Simulation summary

- monoclinic Sc₂AlIn₃Se₆ [Cm]: HSE06 hybrid DFT (remark: doubtful: the cells may differ in a second way, such as a distortion that only some of them made, so their differences needn't come from the stated change) unit cell volume 632.9 Å³, number of formula units Z 2
- orthorhombic ordered Ga₀.₂₅Al₀.₇₅Sb₀.₅As₀.₅ [Pmn2₁]: r2SCAN+rVV10 cell volume V 411.4 Å³, number of atoms in the cell 16
- CaLaNb2O3N3 [Pm]: HSE06 hybrid DFT cell volume V 258.4 Å³, number of atoms in the cell 20
- Ag5Au7 [C2/m]: r2SCAN meta-GGA conventional cell volume 417.8 Å³, number of formula units Z 2
- orthorhombic RuOs [Pmma]: r2SCAN meta-GGA volume of the conventional unit cell 54.96 Å³, number of formula units Z 2, volume per atom 13.74 Å³
- monoclinic NbZrS₂Te₂ [P2/m]: optB88-vdW cell volume V (6 atoms) 152.4 Å³
- monoclinic GeSnSTe [C2/m]: r2SCAN meta-GGA volume of the conventional unit cell 416.3 Å³, number of formula units Z 4
- tetragonal Ba₂WO₄ [I4/mmm]: r2SCAN meta-GGA unit cell volume (14 atoms) 217.2 Å³, volume per atom 15.51 Å³
- beta-Cu2V2O7 [C2/c]: r2SCAN meta-GGA cell volume V 584.8 Å³, number of atoms in the cell 44, volume per atom 13.29 Å³
- tetragonal BaAgSi₃ [I4mm]: HISS+SOC volume of the unit cell (Z = 2) 207.3 Å³, volume per atom 20.73 Å³
- monoclinic Sc₂W₂C₃ [C2/m]: r2SCAN meta-GGA unit cell volume 181.0 Å³, number of formula units Z 2, volume per atom 12.93 Å³
- triclinic Hf₃SnGe₂Si₂O₁₆ [P1]: GGA-PBEsol unit cell volume 523.5 Å³, number of atoms in the cell 24
- CuPt-ordered InAs₀.₅Sb₀.₅: GGA-PBE volume of the unit cell (hexagonal axes) 402.5 Å³, number of atoms in the cell 12
- cubic TiZn₆Rh [Fm3̄m]: r2SCAN meta-GGA conventional cell volume (Z = 4) 449.7 Å³
- orthorhombic B₃AlSb₄ [Amm2]: r2SCAN meta-GGA unit cell volume 336.5 Å³, number of formula units Z 2
- rhombohedral Sr₂CN₂O [R3̄m]: r2SCAN meta-GGA volume of the conventional unit cell (hexagonal axes) 305.1 Å³, number of formula units Z 3, volume per atom 16.95 Å³